DFT results

Crystal  Space group  System  Functional  50% thermal conductivity accumulation frequency [1/cm]  90% thermal conductivity accumulation frequency [1/cm]
PbSe2O5  P21/c  at 300 K  r2SCAN  26  232
CrB-type yttrium monosilicide  -  at 300 K  r2SCAN  88  133
AgAuAl2O4  P-6m2  at 600 K  r2SCAN  127  391
Cu3Au-type MnPt3  -  at 300 K  r2SCAN  65  140
Se2S  C2  at 600 K  r2SCAN+rVV10  43  99
Mg3VO4  P2/c  at 600 K  r2SCAN+U  142  325
ferric arsenate (FeAsO4)  P-1  at 600 K  r2SCAN+U  56  176
SrAlON  Pca21  at 600 K  r2SCAN  68  498
Sr2CoInO5  Cmc21  at 300 K  r2SCAN+U  57  185
Sr3GeO  Pnma  at 600 K  r2SCAN+rVV10  49  203